Calculated properties

Cu1 Ga2 Li1 Te4 (I-4, No. 82) / r²SCAN+rVV10, harmonic / 1D u$_{rms}$(Te) at 298 K (r2SCAN+rVV10) 0.1129 Å